1. Mg(NH3)2Cl2 in C2/m: r2SCAN+rVV10 electron density of states mass 0.42 m_e, effective density of conduction states at 300 K 6.7e+18 per cm³, distance to the next conduction band 1.60 eV, hole mass 1.4 m_e, hole density of states mass 1.6 m_e, effective density of valence states at 300 K 5e+19 per cm³
2. Pb8O3(B2O5)(BO3)2 in Aea2: r2SCAN mean electron effective mass 0.93 electron masses
3. GdMgFe2O6 in P1: HSE06 sizes of the largest moments within atomic spheres (Gd) 6.86 μB, sizes of the largest moments within atomic spheres (Fe) 3.93 μB, sizes of the largest moments within atomic spheres (O) 0.14 μB
4. ScFe6Ga6 in Immm: r2SCAN electrons per atom (filled shells, Sc 3d) 2.0, band centre from the Fermi level (filled shells, Sc 3d) -2.13 eV, electrons per atom (filled shells, Fe 3d) 6.8, band centre from the Fermi level (filled shells, Fe 3d) -2.53 eV, electrons per atom (filled shells, Ga 4s) 1.2, band centre from the Fermi level (filled shells, Ga 4s) -6.72 eV
5. PtCu2Zn in #119: r2SCAN permittivity at 633 nm (ε1) -11, permittivity at 633 nm (ε2) 18
6. Zn2MnTa2O8 in #15: r2SCAN+U field gradient Vzz (Zn) 6.99 ×10²¹ V/m², field gradient's asymmetry (Zn) 0.31, quadrupole coupling size (Zn) 20.6 MHz, highest NQR line (Zn) 6.08 MHz, field gradient Vzz (Mn) -1.11 ×10²¹ V/m², field gradient's asymmetry (Mn) 0.67
7. beta-ZrNBr, nitrogen monovacancy (VN): r2SCAN+rVV10 with HSE06 band edges (remark: further charges may be stable) emission width at 300 K (electron capture at charge +2) 0.39 eV
8. Cr4ZnGa in #129: r2SCAN (remark: not the ground state; doubtful) net magnetic moment 0.05 μB per atom